Computed values

According to r²SCAN, Y2Pd3AgGa4 (space group P-4m2) has a width of the hyperbolic frequency range of 0.00 eV and a mean interband ε″ (800–2500 nm) of 41. At the r²SCAN level, CuSn (space group Pnma) shows a width of the hyperbolic frequency range of 0.00 eV and a mean interband ε″ (800–2500 nm) of 54. According to r²SCAN, CuAg4Ga4 (space group I4/mmm) has a width of the hyperbolic frequency range of 0.00 eV and a mean interband ε″ (800–2500 nm) of 56. At the r²SCAN level, δ-Ni5Ga3 shows a width of the hyperbolic frequency range of 0.00 eV and a mean interband ε″ (800–2500 nm) of 49. At the r²SCAN level, C14 Laves phase TiFe2 (space group P63/mmc) shows a width of the hyperbolic frequency range of 0.00 eV and a mean interband ε″ (800–2500 nm) of 43. At the r²SCAN level, La3AgZn3 (space group Imm2) shows a width of the hyperbolic frequency range of 0.00 eV and a mean interband ε″ (800–2500 nm) of 51. According to r²SCAN, NdCuGe2 (space group Cmcm) has a width of the hyperbolic frequency range of 0.00 eV and a mean interband ε″ (800–2500 nm) of 41. At the r²SCAN level, Pu2TcAu (space group P4/mmm) shows a width of the hyperbolic frequency range of 0.00 eV and a mean interband ε″ (800–2500 nm) of 49. At the r²SCAN level, Na6PtGe2 (space group R-3m) shows a width of the hyperbolic frequency range of 0.71 eV and a mean interband ε″ (800–2500 nm) of 19. According to r²SCAN, Zr3N2 (space group Immm) has a width of the hyperbolic frequency range of 0.00 eV and a mean interband ε″ (800–2500 nm) of 23. At the r²SCAN level, Mg5Ag4 (space group P63/mcm) shows a width of the hyperbolic frequency range of 0.00 eV and a mean interband ε″ (800–2500 nm) of 57. According to r²SCAN, HfCuZn2 (space group Cmcm) has a width of the hyperbolic frequency range of 0.00 eV and a mean interband ε″ (800–2500 nm) of 32. According to r²SCAN, Mg8AgAl2 (space group Immm) has a width of the hyperbolic frequency range of 0.00 eV and a mean interband ε″ (800–2500 nm) of 54. At the r²SCAN level, La4Sn (space group Imma) shows a width of the hyperbolic frequency range of 0.00 eV and a mean interband ε″ (800–2500 nm) of 56. At the r²SCAN level, Sc2Pt2Zn15 (space group R-3m) shows a width of the hyperbolic frequency range of 0.00 eV and a mean interband ε″ (800–2500 nm) of 55. At the r²SCAN level, Zr6MnSi2 (space group P-62m) shows a width of the hyperbolic frequency range of 0.00 eV and a mean interband ε″ (800–2500 nm) of 47.